Computed values

LaSi2P6 in #36, sulfur substituting for phosphorus, site 8b at 0.21 0.12 0.04 by r²SCAN with HSE06 band edges -> (1+/1-) charge transition level above the VBM 1.26 eV, (1+/1-) charge transition level below the CBM 0.19 eV
Ba2Si3O8 in #4, chlorine substituting for oxygen, site 2a at 0.5 0.36 0.71 by r²SCAN with HSE06 band edges -> (1+/1-) charge transition level above the VBM 3.57 eV, (1+/1-) charge transition level below the CBM 2.71 eV